According to r2SCAN, the yttrium aluminum gallium nitride YAlGa6N8 (C2/m, #12) has a unit cell volume (32 atoms) of 320.6 Å³.

According to MACE-MPA-0 (machine-learned potential), SnSi2O6 (C2, #5) has a unit cell volume (18 atoms) of 268.1 Å³ and a volume per atom of 14.90 Å³.

According to PBE, the cesium ruthenium phosphide CsRu2P2 (I4/mmm, #139) has a unit cell volume (Z = 2) of 233.4 Å³ and a volume per atom of 23.34 Å³.

According to SevenNet-l3i5 (machine-learned potential), ordered W0.75Mo0.25 (Ama2, #40) has a unit cell volume (16 atoms) of 260.7 Å³.

According to PBE, the yttrium aluminum nitride YAl2N3 (P-3m1, #164) has a unit cell volume of 63.08 Å³ and a number of atoms in the cell of 6.

According to r2SCAN, the manganese tin germanide Mn10Sn3Ge3 (P-62m, #189) has a unit cell volume of 256.5 Å³ and a number of formula units Z of 1.

At the optB88-vdW level, the rubidium sodium indium bromide Rb2NaInBr4 (P2/m, #10) shows a unit cell volume (8 atoms) of 290.9 Å³ and a volume per atom of 36.36 Å³.

According to PBEsol, HfV3 (Fm-3m) has a unit cell volume (Z = 4) of 237.8 Å³.